Simulation summary

Task: estimate the r²SCAN result for La₂MgReO₆ in R3̄, rhombohedral.
Answer: net moment per formula unit 0.00 μB

Task: estimate the r²SCAN result for LiOsF6 in R-3.
Answer: net moment per formula unit 0.00 μB

Q: What does r²SCAN give for Rb2Sc4O7 in P-31m?
A: The net moment per formula unit is 0.00 μB.

Q: What does r²SCAN give for ZrWMo in Imma?
A: The net moment per formula unit is 0.00 μB.

Task: estimate the r2SCAN+U+rVV10 result for CsSrCo₂Br₈ in P1̄, triclinic.
Answer: net moment per formula unit 0.00 μB

Q: What does HSEsol give for Ru₂VSi in Fm3̄m, cubic (remark: in its own antiferromagnetic order)?
A: The net moment per formula unit is 0.00 μB.

Q: What does HSE give for FeAl2B2 in P4/mbm (remark: other calculations of this phase find no net moment)?
A: The net moment per formula unit is 1.26 μB.

Q: What does HSE give for Cr2O3 in R-3c?
A: The net moment per formula unit is 0.00 μB.

Task: estimate the GGA-PBEsol result for NbMo₂In₉ in Fmmm, orthorhombic (remark: another spin order may be lower).
Answer: net moment per formula unit 1.59 μB

Q: What does PBEsol+SOC give for rhombohedral NiF₃ in R3̄c, rhombohedral?
A: The net moment per formula unit is 1.00 μB.

Task: estimate the PBE+U result for Eu3Au14Bi in P3m1 (remark: another spin order may be lower).
Answer: net moment per formula unit 21.11 μB

Q: What does LDA give for Ni2AuZn in C2/m?
A: The net moment per formula unit is 0.00 μB.

Q: What does optB86b-vdW give for ErOI in P4/nmm, tetragonal (remark: 4f moments left out)?
A: The net moment per formula unit is 0.00 μB.

Q: What does r²SCAN give for B1 LaSe?
A: The net moment per formula unit is 0.00 μB.

Task: estimate the r²SCAN result for La₄S₃I in P6₃/mmc, hexagonal.
Answer: net moment per formula unit 0.00 μB

Task: estimate the r²SCAN result for Co₃BeAl₂ in P3̄m1, trigonal.
Answer: net moment per formula unit 0.00 μB

Task: estimate the r2SCAN+U result for Ba₃FeTa₂O₉ in P3̄m1, trigonal.
Answer: net moment per formula unit 0.00 μB

Task: estimate the HSE06+D3 result for K₃GdF₆ in P2₁/c, monoclinic.
Answer: net moment per formula unit 7.0 μB

Q: What does r²SCAN give for C11b TaNi₂?
A: The net moment per formula unit is 0.00 μB.

Q: What does r²SCAN give for Ni₂₀Zn₃B₆ in Fm3̄m, cubic?
A: The net moment per formula unit is 0.00 μB.

Q: What does r²SCAN give for LaLu₅Pd₄ in P4/mmm, tetragonal?
A: The net moment per formula unit is 0.00 μB.

Q: What does r2SCAN+rVV10 give for RbF·H₂O in Cm, monoclinic?
A: The net moment per formula unit is 0.00 μB.

Q: What does rev-vdW-DF2+SOC give for VTe₂ in P6₃mc, hexagonal (remark: another spin order may be lower)?
A: The net moment per formula unit is 0.79 μB.

Q: What does r²SCAN give for BaS3 in P-421m?
A: The net moment per formula unit is 0.00 μB.